DFT results

Formula & Symmetry & System & expt. & Theory & Remark & Result \\
\hline
alpha-PbO2-type SnO2 & Pbcn & under biaxial strain of +0.8% in the (001) plane & unstrained SnO2 (P42/mnm): electronic permittivity 4.1 (approximate value); unstrained SnO2 (cassiterite, P42/mnm): refractive index 2.04 (single crystal, at 589 nm, mean of the principal indices) & DFT-r2SCAN & - & lowest Γ-point phonon frequency excluding acoustic modes (imaginary reported as negative) 144.2 cm⁻¹; one-third of the trace of the high-frequency dielectric tensor 4.243; isotropically averaged refractive index n(λ → ∞) 2.060 \\
Rb2AsSnH & P2_1/m & - & - & GW (G0W0@r2SCAN) & - & calculated minimum direct band gap 1.504 eV \\
ordered In0.625Al0.125Ga0.25P0.125As0.875 & Pm & (100) plane strained biaxially by -4.5%, remaining dimensions unchanged & - & evGW@r2SCAN & - & calculated minimum direct band gap 1.220 eV \\
CuZn (110) on top of Zr-terminated SrZrO3 (101) & - & - & - & r2SCAN+rVV10 with HSE06 band edges & - & n-type SBH 2.08 eV \\
Mn2AsO6 & P321 & - & - & r2SCAN+U & - & 3d orbital population per Mn atom (occupied states) 4.8; barycentre of the filled part of the Mn 3d band referenced to the Fermi energy -4.56 eV; 4s orbital population per As atom (occupied states) 0.6; barycentre of the filled part of the As 4s band referenced to the Fermi energy -10.56 eV; 4p orbital population per As atom (occupied states) 1.1; barycentre of the filled part of the As 4p band referenced to the Fermi energy -6.78 eV \\
NiAs-type MgSe & - & T = 300 K & - & DFT-r2SCAN & - & lattice thermal conductivity κL 4.9 W/(m·K); lattice thermal conductivity without isotope scattering 5.1 W/(m·K); phonon thermal conductivity for a grain size of 100 nm 4.0 W/(m·K); lattice thermal diffusivity 2.6 mm²/s; volumetric specific heat at constant volume 1.89 MJ/(m³ K); heat-capacity-weighted anharmonic phonon linewidth as a percentage of frequency 2.8 \\
Sr2CaI6 & C2/m & - & - & revTPSS & doubtful: it includes the strain energy of another functional's geometry & ΔEf -1.86 eV atom⁻¹ \\
LaZn2GaAl & Imm2 & at 2 GPa & - & DFT-PBEsol & - & volume 18.7 Å³ per atom \\